Computed values

PBE predicts that CuRbF4 in I4/mcm has a unit cell volume (24 atoms) of 452.9 Å³.
HSE06 gives SrTeF6 in C2/m a unit cell volume of 362.4 Å³ and a number of atoms in the cell of 16.
r2SCAN predicts that TiMo7 in P2/m has a volume of the unit cell (8 atoms) of 125.4 Å³.
r²SCAN+rVV10 gives Y3C2 in P-3m1 a unit cell volume (5 atoms) of 105.0 Å³.
r2SCAN predicts that ordered HfVSi0.5Ge0.5 in Cmcm has a unit-cell volume of 386.8 Å³ and a number of atoms in the cell of 24.
r²SCAN+U predicts that GaNiAg2F8 in P2/m has a volume of the conventional unit cell (12 atoms) of 160.9 Å³ and a volume per atom of 13.41 Å³.
r2SCAN gives Zn2Pb2Se3Te in Cm a conventional cell volume of 463.7 Å³, a number of formula units Z of 2 and a volume per atom of 28.98 Å³.
PET-OMat-S (machine-learned potential) gives NaSr2SiI in P4mm a unit cell volume of 219.8 Å³ and a number of formula units Z of 1.
PBEsol gives HfN (hafnium nitride) in P63/mmc a unit-cell volume of 92.88 Å³ and a number of formula units Z of 4.
rSCAN predicts that wurtzite aluminum nitride in P63mc has a unit cell volume of 41.39 Å³ and a number of formula units Z of 2.
r2SCAN predicts that Hf4CrN3 in Pbcm has a conventional cell volume of 441.0 Å³ and a number of atoms in the cell of 32.
PBE gives Bi3LaCa3 in R3c a unit cell volume (hexagonal axes) of 1404 Å³, a number of atoms in the cell of 42 and a volume per atom of 33.43 Å³.
r²SCAN+rVV10 gives CoRhRuTa in Pmmm a volume of the unit cell of 54.26 Å³, a number of atoms in the cell of 4 and a volume per atom of 13.57 Å³.
PBEsol predicts that TiNiZnIn in F-43m has a unit cell volume of 236.3 Å³ and a number of atoms in the cell of 16.
r2SCAN gives Ca3Pu2TaN6 in C2/m a conventional cell volume of 338.2 Å³, a number of atoms in the cell of 24 and a volume per atom of 14.09 Å³.
SG4 predicts that monoclinic Nb6C5 in C2/m has a unit cell volume of 261.6 Å³, a number of atoms in the cell of 22 and a volume per atom of 11.89 Å³.